{"formula": "rhombohedral BaMn2(PO4)2", "sg": "No. 148", "xc": "HSE06", "ion-clamped dielectric constant": 3.01, "RI": 1.74, "birefringence": 0.034, "sub-bandgap reflectance": 0.072, "αel [Å³ per formula unit]": 15.8}
{"formula": "trigonal TlMnSnBr6", "sg": "No. 149", "xc": "r2SCAN+U+rVV10 shifted to the HSE06 gap", "theoretical absorption threshold measured from the band-gap energy [eV]": 0.09, "direct absorption onset at α = 10 μm⁻¹ [eV]": 0.90, "direct absorption coefficient at 589 nm [per μm]": 1.5, "limiting efficiency of a 0.5-micrometre-thick solar cell based on the direct absorption spectrum [%]": 10.7}